Simulation summary

Q: What does DFT (PBEsol) give for SrAgP (P6̄m2)?
A: The cell volume V is 68.53 Å³, the number of atoms in the cell is 3 and the volume per atom is 22.84 Å³.

Q: What does DFT (PBEsol) give for Fe2Ru2Ni (I4mm)?
A: The unit-cell volume is 119.2 Å³ and the number of formula units Z is 2.

Q: What does DFT (PBEsol) give for Cu₄InGaAl₂S₈ (Amm2)?
A: The unit-cell volume is 599.9 Å³ and the number of atoms in the cell is 32.

Q: What does DFT (r2SCAN) give for Mn₃Sb₂ (Ibam)?
A: The cell volume V is 428.4 Å³ and the number of formula units Z is 4.